DFT results

Compound, Space group, System, Method, Remark, Result
orthorhombic Mg3 S2 Se1, "Immm, #71", "V_{Se}, in the growth regime where the defect forms most readily", r²SCAN with HSE06 band edges, further charges may be stable, E_form at the VBM (q = +2) -2.70 eV; E_form at the VBM (q = +1) -0.85 eV; E_form at the VBM (q = 0) 1.46 eV
orthorhombic Rh1 S3 Sb1, "Pnma, #62", "Rh_{Sb}, in the growth regime where the defect forms most readily", r²SCAN with HSE06 band edges, -, E_form at the VBM (q = 0) 1.29 eV; E_form at the VBM (q = -1) 1.89 eV; E_form at the VBM (q = -2) 2.86 eV
tetragonal B21 Cs1 Na8 O36, "I-4, #82", "Cs_{Na}, Wyckoff site 8g, x = 0.17, y = 0.21, z = 0.26, growth conditions minimizing the defect's E_form", r²SCAN with HSE06 band edges, -, E_form at the VBM (q = 0) 1.06 eV
triclinic Bi25 Ga1 O39, "P1, #1", "Ga_{i}, in the growth regime where the defect forms most readily", r²SCAN with HSE06 band edges, further charges may be stable, E_form at the VBM (q = +3) -3.33 eV; E_form at the VBM (q = +2) -1.16 eV; E_form at the VBM (q = +1) 0.75 eV
DyBi2O4I, P4/mmm, "Dy on Bi's site, in the growth that favours it most", r²SCAN with HSE06 band edges, -, E_form at the VBM (q = +2) 1.36 eV; E_form at the VBM (q = 0) 0.56 eV
double perovskite Ba2ScSbO6, -, "Si_{Sb}, in the growth regime where the defect forms most readily", r²SCAN with HSE06 band edges, further charges may be stable, E_form at the VBM (q = 0) 2.96 eV; E_form at the VBM (q = -1) 4.29 eV
bixbyite Dy2O3, -, "Zr_{Dy}, Wyckoff 8a (0, 0, 0), at the chemical potential limit that most favors the defect", r²SCAN with HSE06 band edges, further charges may be stable, E_form at the VBM (q = +1) -4.21 eV; E_form at the VBM (q = -1) 6.09 eV
triclinic Ag2 O7 W2, "P-1, #2", "O_{i}, equilibrated with the crystal's decomposition phases", r²SCAN with HSE06 band edges, -, E_form at the VBM (q = -1) 3.23 eV; E_form at the VBM (q = -2) 5.04 eV
rhombohedral As4 Cd1 Ga4 Se1, "R3m, #160", "Mg_{Ga}, Wyckoff 3a (0, 0, 0.2), at the chemical potential limit that most favors the defect", r²SCAN with HSE06 band edges, -, E_form at the VBM (q = 0) 1.33 eV; E_form at the VBM (q = -1) 1.37 eV
tetragonal Hf3 O8 Ti1, "I-42m, #121", "Cl_{O}, 8i site, fractional coordinates 0.22, 0.22, 0.41, growth regime where this defect forms most readily", r²SCAN with HSE06 band edges, further charges may be stable, E_form at the VBM (q = +1) -1.66 eV; E_form at the VBM (q = 0) 2.63 eV
β-PbO, "Pbcm, #57", "Co_{Pb}, in the growth regime where the defect forms most readily", r²SCAN+rVV10 with HSE06 band edges, -, E_form at the VBM (q = +3) -0.53 eV; E_form at the VBM (q = +2) -1.16 eV; E_form at the VBM (q = +1) -0.44 eV; E_form at the VBM (q = 0) 1.17 eV; E_form at the VBM (q = -1) 4.04 eV; E_form at the VBM (q = -2) 7.40 eV
YAG (Y3Al5O12), Ia-3d, "Ru on Y's site, in the growth that favours it most", r²SCAN with HSE06 band edges, -, E_form at the VBM (q = -3) 17.58 eV
orthorhombic Cd1 Mg2 S3, "Fdd2, #43", "Mg_{i}, in the growth regime where the defect forms most readily", r²SCAN with HSE06 band edges, further charges may be stable, E_form at the VBM (q = +2) -2.40 eV
trigonal Ga2 Mg2 S4 Se1, "P-3m1, #164", "Li_{Mg}, in the growth regime where the defect forms most readily", r²SCAN+rVV10 with HSE06 band edges, -, E_form at the VBM (q = 0) 1.02 eV; E_form at the VBM (q = -1) 1.18 eV
orthorhombic Ca2 Cl1 O4 V1, "Pbcm, #57", "Pm_{Ca}, Wyckoff position 4c at (0.12, 0.25, 0), growth conditions giving the defect its lowest formation energy", r²SCAN with HSE06 band edges, further charges may be stable, E_form at the VBM (q = +1) -3.29 eV
stannite Cu2HgGeS4, I-42m, "N on S's site, in the growth that favours it most", r²SCAN with HSE06 band edges, -, E_form at the VBM (q = 0) 3.38 eV; E_form at the VBM (q = -1) 3.44 eV